crystal	functional	remark	vibrational entropy at 300 K [k_B per atom]	ZPE [meV atom⁻¹]
amorphous Ga51Si30W19 oxide	r²SCAN+rVV10	a learned potential made the glass	2.24	82.6
amorphous Si64N26C10 at 2.445 g/cm³	r²SCAN+rVV10	a learned potential made the glass	1.73	86.5
melt-quenched amorphous B42Si30N21H7 (mass density 2.657 g cm⁻³)	r²SCAN+rVV10	a learned potential made the glass	1.21	118
melt-quenched amorphous Si38H35C27 (mass density 2.136 g cm⁻³)	r²SCAN+rVV10	a learned potential made the glass; the alloy has partly unmixed	1.167	145
a-Fe58Co28Zr14	DFT-r2SCAN	a learned potential made the glass; some cells are partly ordered	3.68	35.0
melt-quenched amorphous Sb28Ge23P14Te35	r²SCAN+rVV10	a learned potential made the glass	5.26	24.1
melt-quenched amorphous C55B40H5 (mass density 2.449 g cm⁻³)	r²SCAN+rVV10	a learned potential made the glass	0.734	151
melt-quenched amorphous C54Si22N14O10 (mass density 2.592 g cm⁻³)	r²SCAN+rVV10	a learned potential made the glass	1.042	131
a-Fe71Co18Nb11	DFT-r2SCAN	a learned potential made the glass; some cells are partly ordered	3.72	34.9
melt-quenched amorphous Sb49Te51	r²SCAN+rVV10	a learned potential made the glass	6.06	16.8
melt-quenched amorphous 72.3GeO2–20.5Bi2O3–7.2SiO2 (mol%)	r²SCAN+rVV10	a learned potential made the glass	2.63	71.3
amorphous Si48Al32B20 oxide	r²SCAN+rVV10	a learned potential made the glass	1.67	105
melt-quenched amorphous Si0.68Al0.18Ca0.14O1.18N0.393	r²SCAN+rVV10	a learned potential made the glass	1.64	99.0
a-Co79B16Si5	DFT-r2SCAN	a learned potential made the glass	3.12	47.0
amorphous Si40N35H25 at 2.355 g/cm³	r²SCAN+rVV10	a learned potential made the glass	1.23	133
amorphous Si59B23Ti18 oxide	r²SCAN+rVV10	a learned potential made the glass	1.79	105
melt-quenched amorphous 76ZnO–19.8HfO2–4.2In2O3 (mol%)	r²SCAN+rVV10	a learned potential made the glass	2.80	59.1
a-Fe65B29P6	DFT-r2SCAN	a learned potential made the glass	2.68	56.6
melt-quenched amorphous Al0.5Si0.5O1.597N0.102	r²SCAN+rVV10	a learned potential made the glass	1.61	98.7
melt-quenched amorphous 57.9SiO2–32.8MgO–9.3Al2O3 (mol%)	r²SCAN+rVV10	a learned potential made the glass	1.77	94.6
melt-quenched amorphous Ge29Ga14Se40Te17	r²SCAN+rVV10	a learned potential made the glass	4.93	25.4
melt-quenched amorphous Hf0.71Al0.29O1.59N0.177	r²SCAN+rVV10	a learned potential made the glass	2.21	73.8
melt-quenched amorphous 26.6In2O3–41.8ZnO–31.6SnO2 (mol%)	r²SCAN+rVV10	a learned potential made the glass	2.66	61.5
melt-quenched amorphous 43.6BaO–21.2Al2O3–35.2HfO2 (mol%)	r²SCAN+rVV10	a learned potential made the glass	2.68	67.1
melt-quenched amorphous 65Al2O3–35Na2O (mol%)	r²SCAN+rVV10	a learned potential made the glass	2.06	80.6
melt-quenched amorphous Ge20In8Se72	r²SCAN+rVV10	a learned potential made the glass	4.93	27.1
melt-quenched amorphous 43.9Ta2O5–56.1GeO2 (mol%)	r²SCAN+rVV10	a learned potential made the glass	2.38	74.6
a-W48Zr38Al14	DFT-r2SCAN	a learned potential made the glass	4.32	29.5
amorphous Sb36Ge28Se36	r²SCAN+rVV10	a learned potential made the glass	5.15	23.8
melt-quenched amorphous 66.7SiO2–20B2O3–13.3K2O (mol%)	r²SCAN+rVV10	a learned potential made the glass	1.96	104
melt-quenched amorphous C51Si31N18 (mass density 2.903 g cm⁻³)	r²SCAN+rVV10	a learned potential made the glass	1.018	124
melt-quenched amorphous 81.7TiO2–11.2Nb2O5–7.1Bi2O3 (mol%)	r²SCAN+rVV10	a learned potential made the glass	2.25	71.6